Computed values

crystal, space group, case, theory, result
AlTm, Pbcm, -, r²SCAN, ε2 at 0.5 eV excluding the intraband (Drude) term 69; ε2 at 0.75 eV excluding the intraband (Drude) term 48; ε2 at 1 eV excluding the intraband (Drude) term 42; ε2 at 1.25 eV excluding the intraband (Drude) term 32; ε2 at 1.5 eV excluding the intraband (Drude) term 30; ε2 at 2 eV excluding the intraband (Drude) term 20
C2H7O8PSr, P21/c, -, r²SCAN+rVV10, energy above the convex hull 91 meV/atom; cohesion energy 4.66 eV atom⁻¹; mass density 2.60 g/cm^3
Ga6Cs2Ge3Te14, P-3m1, -, r²SCAN+rVV10, electron effective mass 0.25 m_e
Ni3ZnAl2, P4/mmm, -, r²SCAN, mass density 7.02 g/cm^3; E_compound − E_competing phases -1 meV/atom; cohesion energy 4.30 eV atom⁻¹; Fermi-level density of states 0.45 per eV per atom
Co2P5O16, P2/c, -, HSE, calculated band gap 0.46 eV
WRu3O8, Immm, -, HSE, ΔHf -1.32 eV atom⁻¹
Ir3RhY2, R-3m, -, r²SCAN, unscreened plasma frequency 2.71 eV; rms Fermi velocity ⟨v_F²⟩^(1/2) 3.15 ×10⁵ m/s; resistivity–mean free path product (ρλ) 23.2 ×10⁻¹⁶ Ω m²; lowest plasma frequency ωp 2.69 eV; largest principal value of ωp 2.72 eV; resistivity × MFP along the best axis 22.9 ×10⁻¹⁶ Ω m²
double perovskite MoMnBa2O6, -, -, r²SCAN+U, "phonon mean free path at 50% cumulative lattice thermal conductivity at 300 K (BTE, r2SCAN+U) 9.1 nm; four-phonon scattering fraction for heat-carrying modes at 300 K from the Boltzmann transport equation with r2SCAN+U 14.6 %; enhancement of lattice thermal conductivity by isotopic purification at 300 K (r2SCAN+U) 0.55 %"
Sc5MgS6, P-3m1, spin-orbit: if heavy, r²SCAN with the coupling to phonons, "Sommerfeld coefficient γ (r2SCAN, SOC-corrected where applicable) 23.25 mJ/(mol K²)"
HfTaAl2, P4/mmm, -, r²SCAN, calculated Eg (with SOC) 0.00 eV
PbN3Br, P21/m, on the lattice of PbN3Cl, G0W0+BSE, binding energy Eb of the lowest-energy direct exciton 0.615 eV; lowest dipole-allowed exciton energy 3.878 eV; absorption edge at α = 10 μm⁻¹ 3.728 eV; R(589 nm) 18.38 %; refractive index at a wavelength of 589 nm 2.501
CoLiKCl4, P21/m, -, r²SCAN+U+rVV10, net magnetic moment μ 0.00 μB per atom